{"compound": "orthorhombic ZrCu2Be3", "space_group": "Cmmm, orthorhombic", "method": "DFT (r2SCAN)", "cell volume (12 atoms) [Å³]": 138.7}
{"compound": "FeSi-type CrSi", "method": "DFT-PBEsol", "cell volume (8 atoms) [Å³]": 94.08}
{"compound": "tetragonal Ag2Li2TiS4", "space_group": "I-42m, tetragonal", "method": "DFT (r2SCAN)", "cell volume [Å³]": 378.6, "number of formula units Z": 2}
{"compound": "hexagonal Ni3Sn", "method": "r2SCAN+SOC", "cell volume [Å³]": 100.2, "number of formula units Z": 2, "volume per atom [Å³]": 12.53}
{"compound": "tetragonal TaMo7", "space_group": "P4/mmm, tetragonal", "method": "DFT-PBEsol", "cell volume (Z = 1) [Å³]": 124.6, "volume per atom [Å³]": 15.57}
{"compound": "orthorhombic Cu3Te2", "space_group": "Cmcm, orthorhombic", "method": "PET-OMat-S (machine-learned potential)", "cell volume (20 atoms) [Å³]": 380.8}
{"compound": "rhombohedral InP3", "space_group": "R-3m, rhombohedral", "method": "DFT-PBE", "cell volume (hexagonal axes) [Å³]": 498.5, "number of formula units Z": 6, "volume per atom [Å³]": 20.77}
{"compound": "tetragonal KZn2Ga2", "space_group": "P4/nmm, tetragonal", "method": "DFT (LDA)", "cell volume (Z = 2) [Å³]": 195.9}